First-principles data

LaLuO3 in Pnma, Ba substituting for La, 1 in 8; r2SCAN+D3(BJ)-ATM; energy of substitution: 3.91 eV